DFT results

Q: What does r2SCAN+U give for orthorhombic MnSO4 [Cmcm]?
A: The phonon cutoff frequency is 1250 1/cm, the zone-center wavenumber ν_LO of the highest longitudinal mode is 1250 1/cm, the average phonon frequency ⟨ω⟩ is 484 1/cm, the equivalent Debye temperature for the first phonon frequency moment is 929 K, the largest gap in the phonon spectrum is 302 1/cm and the vibrational energy at 0 K is 90.0 meV/atom.

Q: What does DFT (r2SCAN) give for orthorhombic CdSbS2Cl [Pnma]?
A: The phonon cutoff frequency is 340 1/cm and the zone-center wavenumber ν_LO of the highest longitudinal mode is 340 1/cm.

Q: What does DFT (r2SCAN) give for tetragonal BaCu8P4 [I4/m]?
A: The phonon cutoff frequency is 361 1/cm, the average phonon frequency ⟨ω⟩ is 174 1/cm, the equivalent Debye temperature for the first phonon frequency moment is 333 K, the largest gap in the phonon spectrum is 42 1/cm, the vibrational energy at 0 K is 32.3 meV/atom and the specific heat c_v at 298 K is 0.392 J g⁻¹ K⁻¹.